Computed values

- AgAuSe (space group P2₁): r2SCAN+rVV10 K/G 2.51, longitudinal sound velocity vL 2.50 km/s, transverse sound velocity 1.27 km/s, vm 1.43 km/s, ΘD 150 K, theoretical minimum κL 0.35 W m-1 K-1